Computed values

Calculations on the 99Ru Mössbauer spectrum of ZnRuCoNb [#216] with r²SCAN yield a Ru IS vs. Ru metal of -0.17 mm/s, a Ru quadrupole interaction eQV_zz of 0.00 mm/s, a principal component of the electric field gradient at the ruthenium site of -0.019 ×10²¹ V/m² and a η of the EFG at Ru of 0.00. With r2SCAN+rVV10, we obtain for BaSrZnS3 [Pnma] (at 300 K) a force from third-order IFCs as % of that from second-order IFCs at classical thermal displacements of 19, a four-phonon share of heat-carrying phonon scattering in per cent of 5 and a 100 × κC/(κP + κC) of 7. With HSE, we obtain for Ag3Tl2BiO6 [C2/m] (+0.8% biaxial strain in the (100) plane) a frequency of the lowest Γ-point optical mode (negative values denote imaginary frequencies) of 26.56 cm⁻¹. With r²SCAN, we obtain for FeVAs2 [#31] a Fe–As nearest-neighbor distance of 2.41 angstrom and a V–As nearest-neighbor distance of 2.41 angstrom. Calculations on a Ba-for-Cs substitution in CsNO2 (cesium nitrite) [#152] (assuming phase equilibrium with the bulk decomposition products) with r2SCAN with HSE06 band edges (remark: further charges may be stable) yield a defect formation energy of the +1 charge state for EF at the valence band edge of -1.02 eV and a defect formation energy of the 0 charge state for EF at the valence band edge of 1.16 eV. With r²SCAN, we obtain for the (103) surface of Ho5ZnIn4 [P4/mmm] a specific surface energy of 1.15 J m-2. With BEEF-vdW, we obtain for PtGe2 (platinum digermanide) [#225] an elastic constant C44 of 7.60 GPa, a polycrystalline Poisson's ratio ν (Hill average) of 0.453, a polycrystalline longitudinal elastic wave velocity vl of 3.411 km/s, a shear sound speed (polycrystalline) of 1.005 km/s and an elastic Debye temperature θD of 127.6 K. With r2SCAN+rVV10, we obtain for monoclinic indium monoselenide [#12] (T = 600 K) a phononic part of the thermal conductivity of 2.4 W m-1 K-1, an isotopically pure κph of 2.4 W m-1 K-1, a lattice thermal conductivity κL for 100 nm grains of 1.8 W m-1 K-1, a lattice thermal diffusivity of 1.5 mm²/s, a CV per unit volume of 1.54 MJ/(m³ K) and a heat-capacity-weighted anharmonic linewidth-to-frequency ratio in percent of 3.6. Calculations on CoMgBO4 [#62] with r2SCAN+U yield a shear modulus of 122 GPa, a tensile modulus of 301 GPa, a Poisson ratio of 0.24, a D_calc of 4.35 g/cm³, an inverse volume compressibility of 186 GPa and a universal anisotropy index (5G_V/GR + KV/KR − 6) of 0.28. With r²SCAN, we obtain for Ca2P2O7 (calcium pyrophosphate) [#14] (remark: elastically unstable) an elastic constant C44 of 43.8 GPa, an elastic constant C55 of 27.5 GPa, an elastic constant C66 of 0.1 GPa, an elastic constant C15 of 16.5 GPa, an elastic constant C25 of -4.4 GPa and an elastic constant C35 of 18.1 GPa. Calculations on the SrCl2(111)/trigonal GeO2(10-10) interface with r2SCAN+rVV10 with HSE06 band edges yield a band offset VBM(SrCl2) − VBM(GeO2) of 1.13 eV and a band offset CBM(SrCl2) − CBM(GeO2) of 2.35 eV. With r²SCAN, we obtain for Be6Pd6Ru24W12B12H [#6] (spin-unpolarized) a D_calc of 12.61 g/cm³, an atomization energy per atom of 6.29 eV atom⁻¹ and a density of states at the Fermi level of 0.602 per eV per atom. With r2SCAN+rVV10, we obtain for CaBa5Te6 [#12] (T = 300 K) a phononic part of the thermal conductivity of 3.5 W m-1 K-1, an isotopically pure κph of 3.5 W m-1 K-1, a lattice thermal conductivity κL for 100 nm grains of 2.4 W m-1 K-1, a lattice thermal diffusivity of 3.5 mm²/s, a CV per unit volume of 0.99 MJ/(m³ K) and a heat-capacity-weighted anharmonic linewidth-to-frequency ratio in percent of 1.5. With HSE06 with spin–orbit coupling, we obtain for p-type conduction in SnZnCu2Te3Se [#8] a thermopower S with 1e+18 carriers/cm³ at room temperature of 389 uV/K, a thermopower S with 1e+19 carriers/cm³ at room temperature of 207 uV/K, a thermopower S with 1e+20 carriers/cm³ at room temperature of 84 uV/K and a thermopower S with 1e+21 carriers/cm³ at room temperature of 33 uV/K. Calculations on CrTlP2O7 [#14] (T = 600 K) with r2SCAN+U yield a median phonon mean free path for heat conduction of 0.97 nm, a median group speed of heat-conducting phonon modes of 1.6 km/s and a κ-weighted median phonon relaxation time of 0.57 ps. With r2SCAN+rVV10, we obtain for C14H15NO3 [P21] an elastic constant C44 of 5.1 GPa, an elastic constant C55 of 6.4 GPa, an elastic constant C66 of 3.8 GPa, an elastic constant C15 of -3.7 GPa, an elastic constant C25 of 0.2 GPa and an elastic constant C35 of -2.1 GPa.